Computed values

Formula & Space group & Method & Principal refractive index at 589 nm (9° from a) & Refractive index approximately perpendicular to (001) at a wavelength of 589 nm & n (E ∥ b, λ = 589 nm) \\
\hline
La$_{3}$AsO$_{3}$ & C2/m & r2SCAN shifted to the HSE06 gap & 2.75 & 2.92 & 3.45 \\